Simulation summary

| Crystal | Symmetry | Theory | Valence-band separation Ev1 − Ev2 within the VBM spin channel [eV] |
|---|---|---|---|
| AuSe₆Br₂ | P-1, No. 2 | r²SCAN+rVV10 | 0.36 |
| Rb4IrO4 | I4/m | r2SCAN meta-GGA | 0.59 |